r²SCAN+rVV10 predicts that recoil-free γ-ray resonance absorption by antimony-121 in cubic As₃In₄Sb (P-43m) has an isomer shift against InSb (Sb) of 0.71 mm/s and a quadrupole coupling (Sb) of 0.00 mm/s. PBEsol + SOC predicts that ThCu2Si2 (I4/mmm) has a superconducting temperature at other mu star (0.10) of 0.00 K and a superconducting temperature at other mu star (0.16) of 0.00 K. r²SCAN+rVV10 gives trigonal Cl₆KPbSc (P-31c) a hole mass (in the ab plane) of 9.4 m_e and a hole mass (along c) of 15 m_e. r²SCAN with HSE06 band edges predicts that oxygen-site nitrogen in scheelite-type CaO₄W (Δμ at the growth limit of lowest defect ΔHf) has a formation energy with Fermi level in mid gap of 2.09 eV.